Q: What does r2SCAN meta-GGA give for NbMo2Al (Fm-3m)?
A: The net magnetic moment is 0.0 μB/atom.

Task: estimate the r2SCAN meta-GGA result for Mn3Si (Pm-3n).
Answer: net magnetic moment 1.3 μB/atom

Task: estimate the r²SCAN+U result for GdNi2O4 (Fd-3m).
Answer: net magnetic moment 1.4 μB/atom

Q: What does LDA (VWN) give for PdFe2Te4 (C2/m) (parallel spins)?
A: The net magnetic moment is 0.3 μB/atom.

Q: What does r²SCAN+U give for RbLi2PuCl6 (R-3)?
A: The net magnetic moment is 0.5 μB/atom.

Q: What does r2SCAN meta-GGA give for Mn2Rh3Ir2 (C2/m)?
A: The net magnetic moment is 0.0 μB/atom.

Task: estimate the r²SCAN+rVV10 result for KLi2OsBr8 (P-1).
Answer: net magnetic moment 0.0 μB/atom

Q: What does r²SCAN+rVV10 give for Na2PaPuSe4 (P2/m)?
A: The net magnetic moment is 0.9 μB/atom.

Task: estimate the r²SCANh result for HfCdP2 (P3m1).
Answer: net magnetic moment 0.0 μB/atom

Task: estimate the optB88-vdW+U+SOC result for Gd2AgZn (P4/mmm) (+1% (001) biaxial strain).
Answer: net magnetic moment 3.7 μB/atom

Q: What does OFR2 give for B19 TiPd?
A: The net magnetic moment is 0.0 μB/atom.

Task: estimate the r2SCAN meta-GGA result for La5Sn3O (I4/mcm).
Answer: net magnetic moment 0.1 μB/atom

Task: estimate the r2SCAN meta-GGA result for D019 MoCo3 (P63/mmc) (+0.5% (0001) biaxial strain).
Answer: net magnetic moment 0.4 μB/atom

Q: What does r²SCAN+U give for TiNbO4 (I41md)?
A: The net magnetic moment is 0.0 μB/atom.

Q: What does r²SCAN+U give for Sr2MnO3Cl (P4/nmm)?
A: The net magnetic moment is 0.6 μB/atom.

Task: estimate the r²SCAN+rVV10 result for C2SF6 (P21/m).
Answer: net magnetic moment 0.0 μB/atom

Task: estimate the r2SCAN meta-GGA result for Ba5CAs2 (C2).
Answer: net magnetic moment 0.0 μB/atom

Task: estimate the r²SCAN+rVV10 result for SrCo2F6 (P-31m) (remark: the magnetic order is undecided).
Answer: net magnetic moment 0.7 μB/atom

Task: estimate the r2SCAN meta-GGA result for BaIn2P2 (P21/m).
Answer: net magnetic moment 0.0 μB/atom

Q: What does r²SCAN+rVV10 give for (NH4)2TcCl6 (Fm-3m)?
A: The net magnetic moment is 0.0 μB/atom.

Q: What does r²SCAN+U+rVV10 give for Na6Mn3Br14 (P3)?
A: The net magnetic moment is 0.6 μB/atom.

Q: What does r²SCAN+U give for In3CrO6 (P21/c)?
A: The net magnetic moment is 0.0 μB/atom.

Task: estimate the r2SCAN meta-GGA result for YPdAg (Pmma).
Answer: net magnetic moment 0.0 μB/atom

Q: What does DFT-LDA give for NbCo3Si2 (P4/mmm) (in the unit cell of NbCo3Al2) (remark: doubtful: the smearing may have much effect on the result)?
A: The net magnetic moment is 0.0 μB/atom.